Simulation summary

1. BaSe2S (Cc): GGA-PBEsol volume of the conventional unit cell 490.8 Å³, number of atoms in the cell 16
2. Lu<sub>5</sub>Cu<sub>4</sub>Al (P4/mmm): GGA-PBEsol unit cell volume 190.7 Å³, number of formula units Z 1, volume per atom 19.07 Å³
3. RbKSrCr<sub>2</sub>O<sub>8</sub> (R3m): GGA-PBEsol unit cell volume (hexagonal axes) 595.0 Å³, number of atoms in the cell 39
4. Mo<sub>4</sub>N<sub>3</sub> (I4/mmm): r²SCAN+SOC unit cell volume 153.4 Å³, number of atoms in the cell 14
5. TlBi2 (P6/mmm): TPSS conventional cell volume 95.19 Å³, number of atoms in the cell 3
6. brannerite-type ZnV2O6 (C2/m): DFT-LDA cell volume V 186.3 Å³, number of formula units Z 2
7. rhombohedral LaFeO<sub>3</sub>: PET-OMat-S (machine-learned potential) unit cell volume (hexagonal axes) 375.3 Å³, number of formula units Z 6
8. NiPt3TiSi3 (Cmm2): GGA-PBEsol unit-cell volume (16 atoms) 219.6 Å³